Simulation summary

According to HSE06+SOC, electrons in the conduction band of TeSe$_5$ (space group C2) has a thermopower S with 1e+18 carriers/cm³ at 300 K of -360 μV/K, a thermopower S with 1e+19 carriers/cm³ at 300 K of -177 μV/K, a thermopower S with 1e+20 carriers/cm³ at 300 K of -68 μV/K and a thermopower S with 1e+21 carriers/cm³ at 300 K of -45 μV/K.